CuMnVSe4 (space group P4_122, No. 91)
functional: r2SCAN+rVV10
conventional cell volume: 555.2 Å³
number of atoms in the cell: 28

As2S2Te (space group R3m, No. 160)
functional: r2SCAN+rVV10
unit cell volume (hexagonal axes): 340.3 Å³
number of atoms in the cell: 15

K2EuGeSe5 (space group P21/c)
functional: r2SCANh
cell volume (Z = 4): 1057 Å³

WIr (space group Cmmm)
functional: r²SCAN
cell volume: 120.4 Å³
number of atoms in the cell: 8

Cu2ScAlS4 (space group I-42m, No. 121)
functional: HSE
cell volume: 318.1 Å³
number of atoms in the cell: 16

CrPSe3 (space group C2/m, No. 12)
functional: rev-vdW-DF2
volume of the unit cell (Z = 4): 435.8 Å³
volume per atom: 21.79 Å³

PbNb4O6 (space group P4/mmm, No. 123)
functional: r²SCAN
cell volume V: 142.1 Å³
number of formula units Z: 1
volume per atom: 12.92 Å³

Zn2SSe (space group P-4m2, No. 115)
functional: MS2
unit cell volume: 83.67 Å³
number of formula units Z: 1
volume per atom: 20.92 Å³